DFT results

Calculations on bilayer NiPSe3 with r²SCAN+rVV10 yield an out-of-plane interlayer stiffness of 52.5 GPa/nm, a shear stiffness Ks of 11.6 GPa/nm and an interlayer gap between outermost atomic planes of 3.426 Å.